Calculations on Ni₄MnY₂As₃ (P4̄m2, tetragonal) with MACE-MPA-0 (machine-learned potential) yield a unit cell volume (Z = 1) of 159.1 Å³.